With r²SCAN with spin–orbit coupling, we obtain for NaBa2CuH6 [Fm-3m] a r²SCAN bandgap including SOC of 1.08 eV.
With r²SCAN with spin–orbit coupling, we obtain for TiMg2O4 [C2] a r²SCAN bandgap including SOC of 3.80 eV.